DFT results

| crystal | space group | theory | result |
|---|---|---|---|
| Cs6HI2Cl3 | No. 12 | r²SCAN+rVV10 | volume of the unit cell 1091 Å³; number of atoms in the cell 24; volume per atom 45.46 Å³ |
| AgCdSb | No. 216 | DFT (r2SCAN) | volume of the unit cell 289.7 Å³; number of formula units Z 4 |
| SnSi5C6 | No. 8 | GFN1-xTB (tight binding) | volume of the unit cell (Z = 2) 278.2 Å³ |
| double perovskite Ca2AlTaO6 | - | DFT (r2SCAN) | volume of the unit cell (Z = 2) 221.2 Å³ |
| ordered Si0.5Sn0.5 | No. 160 | LAK | volume of the unit cell (hexagonal axes, 30 atoms) 850.7 Å³ |
| Ta9S5 | No. 129 | DFT (r2SCAN) | volume of the unit cell (28 atoms) 493.6 Å³ |
| Ba3P3O10Cl | No. 29 | DFT (PBE) | volume of the unit cell 1178 Å³; number of formula units Z 4; volume per atom 17.33 Å³ |
| BaAuPb3 | I4mm | DFT (LDA) | volume of the unit cell 299.8 Å³; number of formula units Z 2 |
| LiO3Cl | P21/m | MACE-MPA-0 (machine-learned potential) | volume of the unit cell 133.7 Å³; number of atoms in the cell 10; volume per atom 13.37 Å³ |
| Cu2TeS2Se2 | Fmm2 | PBE+D3(BJ) | volume of the unit cell (Z = 4) 637.1 Å³ |
| VRu3Si2 | No. 129 | DFT (r2SCAN) | volume of the unit cell (Z = 2) 152.0 Å³; volume per atom 12.67 Å³ |
| Pt2Pd3Cu | No. 123 | vdW-DF2 | volume of the unit cell (Z = 1) 99.46 Å³ |
| SrRuO4 | Cmc21 | DFT (r2SCAN) | volume of the unit cell (Z = 4) 334.3 Å³ |
| PtBrCl | No. 166 | r²SCAN+rVV10 | volume of the unit cell (hexagonal axes) 1354 Å³; number of atoms in the cell 54 |
| Y4Sc6Zr4Rh9B22 | P6/mmm | DFT (r2SCAN) | volume of the unit cell 547.2 Å³; number of formula units Z 1; volume per atom 12.16 Å³ |
| BeAg2Cl4 | No. 121 | GFN1-xTB (tight binding) | volume of the unit cell 375.2 Å³; number of formula units Z 2 |
| Al2B3N5 | No. 5 | PET-MAD-S 1.6 (machine-learned potential) | volume of the unit cell 150.1 Å³; number of formula units Z 2 |
| SnHfO4 | No. 30 | AM05 | volume of the unit cell (12 atoms) 145.6 Å³ |
| Rb12AuU5Br36 | No. 2 | r²SCAN+U | volume of the unit cell (Z = 1) 2014 Å³ |
| Ca2Cu15Ag2 | No. 166 | DFT (r2SCAN) | volume of the unit cell (hexagonal axes, Z = 3) 803.1 Å³; volume per atom 14.09 Å³ |
| LaY3Ag4O4 | I4mm | SevenNet-l3i5 (machine-learned potential) | volume of the unit cell 482.8 Å³; number of formula units Z 2; volume per atom 20.12 Å³ |
| CdZn6S7 | R3m | DFT (PBEsol) | volume of the unit cell (hexagonal axes, 42 atoms) 838.6 Å³ |
| C4H9NO4S | No. 7 | r²SCAN+D4 | volume of the unit cell (Z = 2) 354.7 Å³ |
| Ra2Ba3Br10 | No. 71 | r²SCAN+rVV10 | volume of the unit cell (Z = 2) 1158 Å³; volume per atom 38.59 Å³ |
| tristrontium dibismuthide | No. 167 | HSEsol | volume of the unit cell (hexagonal axes) 1348 Å³; number of atoms in the cell 30 |
| Ba2GaSn | No. 38 | DFT (PBEsol) | volume of the unit cell (8 atoms) 289.3 Å³; volume per atom 36.16 Å³ |
| HfCoGe | Pnma | DFT (r2SCAN) | volume of the unit cell (Z = 4) 178.5 Å³ |
| SnSi3 | Pmmn | PET-OMAD-S (machine-learned potential) | volume of the unit cell 185.5 Å³; number of atoms in the cell 8 |
| Na2SnI4 | No. 63 | r²SCAN+rVV10 | volume of the unit cell 1039 Å³; number of formula units Z 4; volume per atom 37.12 Å³ |
| Cs2CdHgF6 | No. 225 | DFT (PBE) | volume of the unit cell (40 atoms) 783.0 Å³ |
| Mn2CuAl2Ga | No. 139 | DFT (PBEsol) | volume of the unit cell (24 atoms) 307.5 Å³; volume per atom 12.81 Å³ |
| barium orthovanadate | No. 12 | MACE-MPA-0 (machine-learned potential) | volume of the unit cell 433.9 Å³; number of formula units Z 2 |